Calculated properties

LiZnSb (F-43m) | r2SCAN | maximum longitudinal piezoelectric stress coefficient 0.81 C/m² | maximum longitudinal piezoelectric strain constant 10.8 pC/N | maximum shear piezoelectric charge constant 18.7 pC/N | hydrostatic d coefficient magnitude 0.0 pC/N | maximum longitudinal piezoelectric voltage coefficient g33* 62.0 mV m/N | maximum k_t² 4.0 %
Cu2ZrF8 (I222, orthorhombic) | r²SCAN and HSE06 | maximum longitudinal piezoelectric stress coefficient 0.05 C/m² | maximum longitudinal piezoelectric strain constant 0.7 pC/N | maximum shear piezoelectric charge constant 2.5 pC/N | hydrostatic d coefficient magnitude 0.0 pC/N | maximum longitudinal piezoelectric voltage coefficient g33* 10.4 mV m/N | maximum k_t² 0.0 %
MgGeSb2 (I-42d) | r²SCAN+rVV10 and r²SCAN | maximum longitudinal piezoelectric stress coefficient 0.03 C/m² | maximum longitudinal piezoelectric strain constant 0.5 pC/N | maximum shear piezoelectric charge constant 1.7 pC/N | hydrostatic d coefficient magnitude 0.0 pC/N | maximum longitudinal piezoelectric voltage coefficient g33* 3.9 mV m/N | maximum k_t² 0.0 %
Sr2ZnBiSb (Cmc21) | r²SCAN+rVV10 and r²SCAN | maximum longitudinal piezoelectric stress coefficient 0.82 C/m² | maximum longitudinal piezoelectric strain constant 36.2 pC/N | maximum shear piezoelectric charge constant 47.2 pC/N | hydrostatic d coefficient magnitude 9.4 pC/N | maximum longitudinal piezoelectric voltage coefficient g33* 176 mV m/N | maximum k_t² 9.0 %
Sr3CrSbO7 (I4mm, tetragonal) | r²SCAN+U and HSE06 | maximum longitudinal piezoelectric stress coefficient 0.75 C/m² | maximum longitudinal piezoelectric strain constant 3.8 pC/N | maximum shear piezoelectric charge constant 5.3 pC/N | hydrostatic d coefficient magnitude 3.2 pC/N | maximum longitudinal piezoelectric voltage coefficient g33* 33.2 mV m/N | maximum k_t² 2.3 %
Sr2YCu2MnO7 (Ima2) | r²SCAN+U and PBEsol+U | maximum longitudinal piezoelectric stress coefficient 0.24 C/m² | maximum longitudinal piezoelectric strain constant 1.8 pC/N | maximum shear piezoelectric charge constant 3.4 pC/N | hydrostatic d coefficient magnitude 1.1 pC/N | maximum longitudinal piezoelectric voltage coefficient g33* 11.9 mV m/N | maximum k_t² 0.2 %
AgCd2AlTe4 (I-42m, tetragonal) | r²SCAN+rVV10 and r²SCAN | maximum longitudinal piezoelectric stress coefficient 0.14 C/m² | maximum longitudinal piezoelectric strain constant 3.3 pC/N | maximum shear piezoelectric charge constant 7.0 pC/N | hydrostatic d coefficient magnitude 0.0 pC/N | maximum longitudinal piezoelectric voltage coefficient g33* 36.1 mV m/N | maximum k_t² 0.3 %
BeSiAsP (I2_12_12_1, orthorhombic) | r2SCAN | maximum longitudinal piezoelectric stress coefficient 0.20 C/m² | maximum longitudinal piezoelectric strain constant 1.2 pC/N | maximum shear piezoelectric charge constant 2.2 pC/N | hydrostatic d coefficient magnitude 0.0 pC/N | maximum longitudinal piezoelectric voltage coefficient g33* 13.1 mV m/N | maximum k_t² 0.2 %
ZnMo2O7 (P2_1, monoclinic) | r2SCAN | maximum longitudinal piezoelectric stress coefficient 0.61 C/m² | maximum longitudinal piezoelectric strain constant 62.8 pC/N | maximum longitudinal piezoelectric voltage coefficient g33* 537 mV m/N | maximum k_t² 30.5 % | largest effective e31 of a substrate-clamped film 0.35 C/m² | maximum harvesting FOM (e31,f)²/(ε_0ε_r) 1.4 GPa
YIn(AsO4)2 (I-4m2, tetragonal) | r2SCAN | maximum longitudinal piezoelectric stress coefficient 0.07 C/m² | maximum longitudinal piezoelectric strain constant 0.5 pC/N | maximum shear piezoelectric charge constant 1.0 pC/N | hydrostatic d coefficient magnitude 0.0 pC/N | maximum longitudinal piezoelectric voltage coefficient g33* 5.2 mV m/N | maximum k_t² 0.0 %
CsGdSiS4 (P2_12_12_1, orthorhombic) | r²SCAN+rVV10 and HSE06 | maximum longitudinal piezoelectric stress coefficient 0.01 C/m² | maximum longitudinal piezoelectric strain constant 0.1 pC/N | maximum shear piezoelectric charge constant 2.6 pC/N | hydrostatic d coefficient magnitude 0.0 pC/N | maximum longitudinal piezoelectric voltage coefficient g33* 0.8 mV m/N | maximum k_t² 0.0 %
Mn(AsF6)2 (I-42d) | r²SCAN+U and HSE06 | maximum longitudinal piezoelectric stress coefficient 0.00 C/m² | hydrostatic d coefficient magnitude 0.0 pC/N | maximum k_t² 0.0 % | maximum thickness-shear-mode (TSM) coupling coefficient k² 0.1 % | largest effective e31 of a substrate-clamped film 0.03 C/m² | maximum harvesting FOM (e31,f)²/(ε_0ε_r) 0 GPa